Calculated properties

Ag<sub>6</sub>BrCl<sub>5</sub> (space group P3m1) was studied in r²SCAN+rVV10, where its mean Bader charge (Ag) equals 0.58 e, its mean Bader charge (Br) equals -0.47 e and its mean Bader charge (Cl) equals -0.60 e.
Hf<sub>2</sub>TiPd<sub>2</sub>Al<sub>5</sub> (space group P4/mbm) was studied in r2SCAN, where its mean Bader charge (Hf) equals 1.41 e, its mean Bader charge (Ti) equals 0.84 e, its mean Bader charge (Pd) equals -2.88 e and its mean Bader charge (Al) equals 0.42 e.
Within r2SCAN, FeNiPt<sub>6</sub> (space group P4/mmm) is found to have a mean Bader charge (Fe) of 1.05 e, a mean Bader charge (Ni) of 0.52 e and a mean Bader charge (Pt) of -0.26 e.
Within r2SCAN, ordered SrNi<sub>2</sub>Sn<sub>1.5</sub>Ge<sub>0.5</sub> (space group P-4m2) is found to have a mean Bader charge (Sr) of 1.38 e, a mean Bader charge (Ni) of -0.50 e, a mean Bader charge (Sn) of -0.13 e and a mean Bader charge (Ge) of -0.35 e.